First-principles data

When a (110) slab of Ti-Ru-Cu compound Ti5Ru4Cu (P4/m, #83) (slab thickness = 14.4 Å) is calculated with r2SCAN, the electron work function is 3.80 eV.
When a (100) slab of lanthanum indium germanide (La2InGe2) (P4/mbm, #127) (Ge termination above La) is calculated with r2SCAN, the electron work function is 3.15 eV.
When a (301) slab of Ta-W compound Ta5W4 (I4/mmm, #139) is calculated with r2SCAN+rVV10, the electron work function is 4.93 eV.
When the (10-10) surface of Y2Ni12As7 (P-6) (ending in Ni over As) is calculated with r2SCAN, the electron work function is 3.97 eV.
When a (100) slab of La-Au compound La2Au (Pnma, #62) (half a plane of La termination above La) is calculated with r2SCAN, the electron work function is 2.52 eV.
When a (111) slab of Y-Ni-In compound YNi4In (F-43m, #216) (half a plane of In termination above Ni) is calculated with r2SCAN, the electron work function is 3.98 eV.
When a (001)-oriented HgGeSe surface (P2_1/m, #11) (half a plane of Hg termination above GeSe) is calculated with r2SCAN+rVV10, the electron work function is 4.40 eV.
When a (001) slab of Ta-Ni-Pt compound TaNiPt2 (I4/mmm, #139) (spin-paired calculation) is calculated with r2SCAN, the electron work function is 4.62 eV.